Computed values

According to r2SCAN+rVV10, Ag3CaBa2Sb4 (P-4m2) has a G-modulus of 23.2 GPa, a Young's modulus of 60.6 GPa, a ν of 0.30, a D_calc of 6.51 g/cm3, a hydrostatic bulk modulus of 51.4 GPa and a universal anisotropy index A^U of 0.10.

At the r2SCAN meta-GGA level, In9Zn2Ba3 (Immm) shows a G-modulus of 19.5 GPa, a Young's modulus of 50.0 GPa, a ν of 0.28, a D_calc of 6.58 g/cm3, a hydrostatic bulk modulus of 38.0 GPa and a universal anisotropy index A^U of 0.44.